## NaZnP in P4/nmm, Na-site Pm (PmNa)
HSE results
remark: 4f levels left out
charge-state transition level (+/2+) referenced to the VBM: 1.18 eV
charge-state transition level (+/2+) under the CBM: 0.58 eV
charge-state transition level (0/+) referenced to the VBM: 1.69 eV
charge-state transition level (0/+) under the CBM: 0.08 eV

## C$_{10}$Cl$_8$ in P2$_1$/c, C vacancy (VC), 4e Wyckoff site, (x, y, z) = (0.34, 0.06, 0.3)
r2SCAN+rVV10 with HSE06 band edges results
N$_{unpaired}$ (q = -1): 1